Simulation summary

We ran SOGGA on tetragonal Y3Ag2In in No. 123 and found that its DOS near E_F (about ±0.4 eV) is 0.825 states/eV per atom.
When monoclinic ordered Ta0.8Nb0.2N in No. 8 is calculated with HSEsol, the DOS near E_F (about ±0.4 eV) is 0.028 states/eV per atom.
When monoclinic NbWRu2Ni4Si10 in No. 5 is calculated with PBEsol, the DOS near E_F (about ±0.4 eV) is 0.287 states/eV per atom.
When an As(Se) center (next to 1 Ti and 2 Zr) in monoclinic ordered Zr0.5Ti0.5Se2 in No. 10 (1 in 16) is calculated with r2SCAN+D3(BJ), the DOS near E_F (about ±0.4 eV) is 0.216 states/eV per atom.
We ran HSE06 on a neutral Al(Mg) center in cubic MgNi2Al in No. 225 (32-atom cell) and found that its DOS near E_F (about ±0.4 eV) is 0.405 states/eV per atom.
When TaVO4 in Pmn21 (on the lattice of TaNbO4) is calculated with PBEsol, the DOS near E_F (about ±0.4 eV) is 0.368 states/eV per atom, the electron spin polarization in an energy window around E_F is 64.16 % and the largest atomic spin magnetic moment is 1.723 μB.
We ran r2SCAN on an Au(In) center in cubic MgAgCuIn in No. 216 (1 in 8) and found that its DOS near E_F (about ±0.4 eV) is 0.215 states/eV per atom.
When a neutral V(W) center in monoclinic WMoSiGe3 in No. 8 (36-atom cell) is calculated with HSE06, the DOS near E_F (about ±0.4 eV) is 0.116 states/eV per atom.
We ran r2SCAN on a Ti(Nb) center (next to 8 Nb) in tetragonal Nb3Rh in No. 123 (1 in 24) and found that its DOS near E_F (about ±0.4 eV) is 0.877 states/eV per atom.
When SrAuN in P4/nmm is calculated with r2SCAN, the DOS near E_F (about ±0.4 eV) is 0.616 states/eV per atom.
We ran HSE06 on S substituting for P (site 1 of 3) in Ca2Ir3RhP4 in C222 (1 in 12) and found that its DOS near E_F (about ±0.4 eV) is 0.287 states/eV per atom.
When a neutral C(i) center in triclinic La6PtSe3S2 in No. 2 (36-atom cell) is calculated with HSE06, the DOS near E_F (about ±0.4 eV) is 0.418 states/eV per atom.
When La2W4SiGe3C2 in I4mm (-1.6% uniaxial strain along [110]) is calculated with LDA, the DOS near E_F (about ±0.4 eV) is 0.480 states/eV per atom.
We ran mBEEF on a neutral V(Mg) center in tetragonal Mg4RhGa in No. 140 (24-atom cell) and found that its DOS near E_F (about ±0.4 eV) is 0.397 states/eV per atom.
When Au4SnPbSb4 in C2/m is calculated with r2SCAN, the DOS near E_F (about ±0.4 eV) is 0.444 states/eV per atom and the largest normal-mode wavenumber at the simulation cell's Brillouin-zone center is 124.4 1/cm.
When orthorhombic NiAg8In5 in No. 38 (at 10 GPa) is calculated with r2SCAN, the DOS near E_F (about ±0.4 eV) is 0.303 states/eV per atom.